Calculated properties

| Crystal | Space group | Case | Theory | Sommerfeld constant [mJ/(mol K²)] |
|---|---|---|---|---|
| Ti4AuAg | P4/mmm | - | PBEsol+DMFT | 8.016 |
| IrNiGe2Si2 | R-3m | - | PBEsol+DMFT | 5.190 |
| monoclinic Cu3Ca2SrO6 | C2/m | - | PBEsol+DMFT | 11.52 |
| NiAu2Ag | Cm | - | PBEsol+DMFT | 10.652 |
| Ru4CoNi3 | Imm2 | at 20 GPa | PBEsol+DMFT | 32.912 |
| tetragonal Co6VGe | P4/mmm | -0.5% (001) biaxial strain | PBEsol+DMFT | 55.392 |
| hexagonal Ni3GeTe2 | P63/mmc | - | PBEsol+DMFT | 10.080 |
| Co2Pt3 | R-3m | - | PBEsol+DMFT | 89.10 |